First-principles data

VMo (space group Imma, orthorhombic) was studied in r2SCAN, where its conventional cell volume equals 114.8 Å³ and its number of atoms in the cell equals 8.
C4H8N3O4As (space group P1) was studied in HSE06+D3, where its volume of the conventional unit cell (Z = 1) equals 196.3 Å³.
Ga2SiTe5 (space group C2/m) was studied in r2SCAN+rVV10, where its cell volume (Z = 4) equals 1052 Å³.
PdGeS (space group Pca2₁, orthorhombic) was studied in r2SCAN, where its unit-cell volume (Z = 4) equals 207.1 Å³.
manganese tetraborate (space group Pmn2₁, orthorhombic) was studied in r2SCAN+U, where its conventional cell volume (24 atoms) equals 193.2 Å³ and its volume per atom equals 8.050 Å³.
Within r2SCAN+rVV10, C₄H₃N₅ (space group P2₁/c, monoclinic) is found to have a cell volume (Z = 4) of 478.1 Å³.
ZrTi₃Ag₄In₄ (space group P4̄3m, cubic) was studied in PBEsol, where its cell volume (12 atoms) equals 249.4 Å³ and its volume per atom equals 20.79 Å³.
tetragonal SrTiO3 (space group I4/mcm) was studied in r2SCAN, where its volume of the conventional unit cell (Z = 4) equals 238.4 Å³.